With PBEsol+U, we obtain for tetragonal Sr2NiWO6 (remark: other calculations of this phase find no net moment) a net moment per formula unit of 2.0 μB.
With r2SCAN-L, we obtain for monoclinic SnReS4 [C2/m] (remark: another spin order may be lower) a magnetic moment of 2.55 μB/formula unit.
Calculations on orthorhombic YMgCo2Ni2 [Imm2] with r2SCAN meta-GGA yield a total spin moment per formula unit of 3.39 μB.
With r2SCAN meta-GGA, we obtain for rhombohedral Eu3Cu2P3 [R-3m] a total magnetic moment of 20.05 μB/formula unit.